Computed values

CaZn3Ge (space group P4mm, tetragonal) | DFT-PBEsol | basal-plane ρλ: 14.92 10⁻¹⁶ Ω m² | ρλ figure of merit for c-axis transport: 18.26 10⁻¹⁶ Ω m² | Hill-averaged Poisson ratio: 0.211 | longitudinal wave speed cL in a polycrystal: 4.832 km s⁻¹ | aggregate shear-wave velocity VS: 2.925 km s⁻¹ | Debye temperature derived from elastic moduli: 366.2 K
CaPdAuZn (space group R3m), on the lattice of CaPdCuZn | DFT-r2SCAN | basal-plane ρλ: 11.57 10⁻¹⁶ Ω m² | ρλ figure of merit for c-axis transport: 19.91 10⁻¹⁶ Ω m²